triclinic GaHf27Zr26N54 [P-1, no. 2]; r2SCAN; net moment per formula unit 0.00 μB
tetragonal TlMnSe2 [I-4m2, no. 119]; r2SCAN; net moment per formula unit 4.0 μB
Pu(OH)2Cl [P21/m]; r²SCAN+U; net moment per formula unit 0.00 μB
orthorhombic MgIrGa [Pnma, no. 62]; PBEsol; net moment per formula unit 0.00 μB
trigonal SrMn2As2 [P-3m1, no. 164]; HSE06 (remark: not the ground state); net moment per formula unit 8.87 μB
Nb11RuSi24 [C222]; PBEsol; net moment per formula unit 0.00 μB
rhombohedral barium cyanate [R-3, no. 148]; r²SCAN+rVV10; net moment per formula unit 0.00 μB
Ba2Ca2Ni3C5 [C2/m]; r2SCAN; net moment per formula unit 0.00 μB
triclinic Sc2VO5 [P1, no. 1]; r²SCAN+U; net moment per formula unit 1.00 μB
hexagonal Cu3Sn2 [P-6m2, no. 187]; r2SCAN; net moment per formula unit 0.00 μB
monoclinic Mn2STe [Cm, no. 8]; PBE (remark: another spin order may be lower); net moment per formula unit 9.90 μB
cubic TiIrCoAl [F-43m, no. 216]; r²SCAN+rVV10 (remark: other calculations of this phase find no net moment); net moment per formula unit 1.0 μB
hexagonal FeSe [P63/mmc]; PBE (remark: other calculations of this phase find no net moment); net moment per formula unit 2.38 μB
rhombohedral SiS2F12 [R-3, no. 148]; r²SCAN+rVV10; net moment per formula unit 0.00 μB
tetragonal SrNiSi2O6 [I4/m, no. 87]; r²SCAN+U; net moment per formula unit 0.00 μB
orthorhombic CdIn2GeN4 [Pmn2_1, no. 31]; HSE06+D3; net moment per formula unit 0.00 μB
Na2GaH5 [C2/m]; PBE; net moment per formula unit 0.00 μB
tetragonal Cs2LiInBi2 [P-4m2, no. 115]; r²SCAN+rVV10; net moment per formula unit 0.00 μB
tetragonal Co8Pt [I4/mmm, no. 139]; r²SCAN+rVV10; net moment per formula unit 15.39 μB
brownmillerite La2Co2O5; r²SCAN+U; net moment per formula unit 0.00 μB
BaCr(PO4)2 [C2/m]; r²SCAN+U (remark: the magnetic order is undecided); net moment per formula unit 2.00 μB
orthorhombic chromium(III) vanadate [Cmmm, no. 65]; r2SCAN; net moment per formula unit 3.0 μB
tetragonal NdNiRuSb2 [P4/nmm, no. 129]; r2SCAN (remark: 4f moments left out); net moment per formula unit 0.00 μB
triclinic Zn3Be8SiTe12 [P1, no. 1]; r²SCANh; net moment per formula unit 0.00 μB